Calculated properties

At the r2SCAN+rVV10 level, C6H20BGaO (P-1, triclinic) shows a cell volume (58 atoms) of 487.8 Å³ and a volume per atom of 8.410 Å³.
At the PBEsol level, Hf2NbMoC4 (R3m, rhombohedral) shows a cell volume (hexagonal axes) of 272.2 Å³ and a number of formula units Z of 3.
According to SevenNet-0 (machine-learned potential), Ag2ZnSiS2Te2 (Fmm2, orthorhombic) has a cell volume (Z = 4) of 822.9 Å³.
According to PET-OMAD-S (machine-learned potential), Ta2NbMoP4 (Pmm2, orthorhombic) has a cell volume (8 atoms) of 120.8 Å³.
At the PBEsol level, Si2Ge3C (Cm, monoclinic) shows a cell volume of 209.4 Å³ and a number of formula units Z of 2.
According to AM05, Ti3Fe2Zn (P4/mmm, tetragonal) has a cell volume of 79.29 Å³ and a number of atoms in the cell of 6.
According to rev-vdW-DF2, Cu2CrI6 (R3, rhombohedral) has a cell volume (hexagonal axes, Z = 3) of 854.9 Å³ and a volume per atom of 31.66 Å³.
At the revTPSS level, Cr5Ge3 (I4/mcm, tetragonal) shows a cell volume of 404.8 Å³ and a number of atoms in the cell of 32.
According to r2SCAN, RuMo2Se4 (P1, triclinic) has a cell volume of 304.4 Å³ and a number of atoms in the cell of 14.
At the SOGGA level, SrAuGe3 (I4mm) shows a cell volume (10 atoms) of 209.3 Å³.
At the PBEsol level, CdZn2S3 (Cmc21) shows a cell volume of 502.2 Å³ and a number of atoms in the cell of 24.
At the PBE level, Rb4SnO4 (P-421c, tetragonal) shows a cell volume (18 atoms) of 427.5 Å³ and a volume per atom of 23.75 Å³.
According to r2SCAN+D3(BJ)-ATM, MgZnO2 (P-3m1) has a cell volume of 113.2 Å³ and a number of atoms in the cell of 12.
According to r2SCAN, Sc3Zr2Sn3 (P63/mcm, hexagonal) has a cell volume (16 atoms) of 373.3 Å³ and a volume per atom of 23.33 Å³.
At the PET-OMat-S (machine-learned potential) level, Y4Hf3 (I4/mmm, tetragonal) shows a cell volume of 384.9 Å³, a number of atoms in the cell of 14 and a volume per atom of 27.49 Å³.
According to rVV10+U, Pb2ZnO2Cl2 (C2/m, monoclinic) has a cell volume (14 atoms) of 288.4 Å³.
At the r2SCAN level, Y3CuSi2 (Pnma, orthorhombic) shows a cell volume (24 atoms) of 536.2 Å³.
According to MACE-MPA-0 (machine-learned potential), MgZnCd2Te2Se2 (Cm, monoclinic) has a cell volume (16 atoms) of 495.3 Å³ and a volume per atom of 30.96 Å³.
At the r2SCAN+U level, KNaCuP2O7 (P21/c, monoclinic) shows a cell volume (48 atoms) of 658.1 Å³.
According to r2SCAN+rVV10, KAlSi3CS6 (R3m) has a cell volume (hexagonal axes, Z = 3) of 671.0 Å³ and a volume per atom of 18.64 Å³.
According to r2SCAN, BaAg2SiS2Te2 (C2, monoclinic) has a cell volume (16 atoms) of 443.6 Å³ and a volume per atom of 27.73 Å³.
At the r2SCAN level, AuSn2Sb (R-3m, rhombohedral) shows a cell volume (hexagonal axes, 12 atoms) of 309.2 Å³ and a volume per atom of 25.77 Å³.
According to MACE-MPA-0 (machine-learned potential), Bi2SnO5 (Cmc21, orthorhombic) has a cell volume (32 atoms) of 530.1 Å³.
According to PBEsol, Y3Si2N3O4 (I-4m2, tetragonal) has a cell volume (24 atoms) of 248.8 Å³.